Task: estimate the r2SCAN result for CaNi2Sb (space group R-3m).
Answer: imaginary part of the interband dielectric function at 3 eV 6.6 and imaginary part of the interband dielectric function at 5 eV 5.7

Task: estimate the r2SCAN result for Hf4ZnInC2 (space group P-6m2).
Answer: imaginary part of the interband dielectric function at 0.5 eV 25, imaginary part of the interband dielectric function at 0.75 eV 31, imaginary part of the interband dielectric function at 1 eV 28, imaginary part of the interband dielectric function at 1.25 eV 20, imaginary part of the interband dielectric function at 1.5 eV 19 and imaginary part of the interband dielectric function at 2 eV 12

Q: What does r2SCAN give for MgAg8Sn2 (space group C2/m)?
A: The imaginary part of the interband dielectric function at 3 eV is 6.6 and the imaginary part of the interband dielectric function at 5 eV is 3.6.

Q: What does r2SCAN give for Sc3Au4Zn2 (space group C2/m)?
A: The imaginary part of the interband dielectric function at 0.5 eV is 77, the imaginary part of the interband dielectric function at 0.75 eV is 52, the imaginary part of the interband dielectric function at 1 eV is 33, the imaginary part of the interband dielectric function at 1.25 eV is 23, the imaginary part of the interband dielectric function at 1.5 eV is 21 and the imaginary part of the interband dielectric function at 2 eV is 16.

Q: What does r2SCAN give for Ca2NiZn2 (space group C2/m)?
A: The imaginary part of the interband dielectric function at 3 eV is 5.8 and the imaginary part of the interband dielectric function at 5 eV is 2.6.

Task: estimate the r2SCAN result for CePa8 (space group I4/mmm).
Answer: imaginary part of the interband dielectric function at 0.5 eV 84, imaginary part of the interband dielectric function at 0.75 eV 61, imaginary part of the interband dielectric function at 1 eV 55, imaginary part of the interband dielectric function at 1.25 eV 56, imaginary part of the interband dielectric function at 1.5 eV 50 and imaginary part of the interband dielectric function at 2 eV 39

Q: What does r2SCAN give for TaCu2Zn (space group P4mm)?
A: The imaginary part of the interband dielectric function at 0.5 eV is 65, the imaginary part of the interband dielectric function at 0.75 eV is 47, the imaginary part of the interband dielectric function at 1 eV is 28, the imaginary part of the interband dielectric function at 1.25 eV is 21, the imaginary part of the interband dielectric function at 1.5 eV is 19 and the imaginary part of the interband dielectric function at 2 eV is 9.6.

Q: What does r2SCAN give for LaIr3Si2 (space group Imma)?
A: The imaginary part of the interband dielectric function at 0.5 eV is 37, the imaginary part of the interband dielectric function at 0.75 eV is 25, the imaginary part of the interband dielectric function at 1 eV is 20, the imaginary part of the interband dielectric function at 1.25 eV is 24, the imaginary part of the interband dielectric function at 1.5 eV is 22 and the imaginary part of the interband dielectric function at 2 eV is 18.

Task: estimate the r2SCAN result for Ti4In2CN (space group P-3m1).
Answer: imaginary part of the interband dielectric function at 3 eV 13 and imaginary part of the interband dielectric function at 5 eV 12

Task: estimate the r2SCAN+rVV10 result for YSbTe (space group P4/nmm).
Answer: imaginary part of the interband dielectric function at 0.5 eV 6.9, imaginary part of the interband dielectric function at 0.75 eV 12, imaginary part of the interband dielectric function at 1 eV 7.0, imaginary part of the interband dielectric function at 1.25 eV 15, imaginary part of the interband dielectric function at 1.5 eV 9.9 and imaginary part of the interband dielectric function at 2 eV 6.0

Q: What does r2SCAN give for CeCoGe (space group P4/nmm)?
A: The imaginary part of the interband dielectric function at 0.5 eV is 29, the imaginary part of the interband dielectric function at 0.75 eV is 32, the imaginary part of the interband dielectric function at 1 eV is 31, the imaginary part of the interband dielectric function at 1.25 eV is 26, the imaginary part of the interband dielectric function at 1.5 eV is 21 and the imaginary part of the interband dielectric function at 2 eV is 16.

Task: estimate the r2SCAN result for Ba2CuAu3As4 (space group P-4m2).
Answer: imaginary part of the interband dielectric function at 0.5 eV 43, imaginary part of the interband dielectric function at 0.75 eV 26, imaginary part of the interband dielectric function at 1 eV 22, imaginary part of the interband dielectric function at 1.25 eV 12, imaginary part of the interband dielectric function at 1.5 eV 8.2 and imaginary part of the interband dielectric function at 2 eV 12